Calculated properties

O4PdPtRb2(010) (Amm2, No. 38) (thickness t = 4.9 Å) was studied in PBEsol+DMFT, where its electronic heat capacity coefficient γ equals 27.592 mJ/(mol K²).
Co4NbSc (F-43m, No. 216) was studied in PBEsol+DMFT, where its electronic heat capacity coefficient γ equals 24.450 mJ/(mol K²).
Within PBEsol+DMFT, Nb2S8VW (Pmm2, No. 25) is found to have an electronic heat capacity coefficient γ of 29.66 mJ/(mol K²).
Within PBEsol+DMFT, a (100) film of NbRh5 (about 8 Å thick) is found to have an electronic heat capacity coefficient γ of 22.350 mJ/(mol K²).
Within PBEsol+DMFT, Ni3PdPt4 (I4/mmm, No. 139) is found to have an electronic heat capacity coefficient γ of 50.576 mJ/(mol K²).
Within PBEsol+DMFT, Co2CrIr (Cmcm, No. 63) is found to have an electronic heat capacity coefficient γ of 17.492 mJ/(mol K²).
InLaRu(10-10) (P-62m, No. 189) (thickness t = 12.9 Å) was studied in PBEsol+DMFT, where its electronic heat capacity coefficient γ equals 4.986 mJ/(mol K²).
VGeSb (I4mm) was studied in PBEsol+DMFT, where its electronic heat capacity coefficient γ equals 6.135 mJ/(mol K²).
Within PBEsol+DMFT, TiTaRu2Al4 (P4mm) is found to have an electronic heat capacity coefficient γ of 13.288 mJ/(mol K²).
Within PBEsol+DMFT, TiS2 (P63/mmc) is found to have an electronic heat capacity coefficient γ of 0.780 mJ/(mol K²). When TiS2 (P-3m1) is measured, the Sommerfeld coefficient is 0.81 mJ/(mol K²) (powder, low-temperature heat capacity).
Au2NbV (P4/mmm, No. 123) (under biaxial strain of +1.5% in the (110) plane) was studied in PBEsol+DMFT, where its electronic heat capacity coefficient γ equals 16.848 mJ/(mol K²).
Within PBEsol+DMFT, Al10MnRe (Imm2, No. 44) is found to have an electronic heat capacity coefficient γ of 7.28 mJ/(mol K²).